{"formula": "Zn2Ti3O8", "sg": "P4332", "case": "O 1s core level, reference: IrO2, in space group 136", "xc": "r²SCAN", "binding energy from the valence band top [eV]": 527.86, "binding energy shift [eV]": -2.14, "initial state part of the shift [eV]": -3.40, "screening part of the shift [eV]": 1.26}
{"formula": "epsilon-MoO₃", "case": "O(1s) photoemission peak", "xc": "HSE06", "binding energy from the valence band top [eV]": 526.92}
{"formula": "MgZnO₂", "sg": "Pmc2₁", "case": "Mg(2p) photoemission peak, reference: magnesium, in space group 194", "xc": "r²SCAN", "binding energy from the valence band top [eV]": 47.64, "binding energy shift [eV]": -1.86, "initial state part of the shift [eV]": -4.11, "screening part of the shift [eV]": 2.24}
{"formula": "Ag2ZnSiO4", "sg": "Pc", "case": "Zn 2p core level, reference: zinc, in space group 194", "xc": "r²SCAN", "binding energy from the valence band top [eV]": 1020.12, "binding energy shift [eV]": -1.68, "initial state part of the shift [eV]": -3.86, "screening part of the shift [eV]": 2.18}
{"formula": "antiperovskite Ca₃SnO", "sg": "Pm3̄m", "case": "Sn(3d) photoemission peak, reference: white tin, in space group 141", "xc": "r²SCAN", "binding energy from the valence band top [eV]": 484.34, "binding energy shift [eV]": -0.56, "initial state part of the shift [eV]": -1.01, "screening part of the shift [eV]": 0.45}
{"formula": "Sr2Nb2O7", "sg": "Cmc21", "case": "Sr 3d5/2 core level", "xc": "HSE06", "binding energy from the valence band top [eV]": 129.39}
{"formula": "MgCd₃Te₄", "sg": "P4̄3m", "case": "Te(3d) photoemission peak, reference: NiTe2, in space group 164", "xc": "r²SCAN", "binding energy from the valence band top [eV]": 571.86, "binding energy shift [eV]": -0.76, "initial state part of the shift [eV]": -1.79, "screening part of the shift [eV]": 1.03}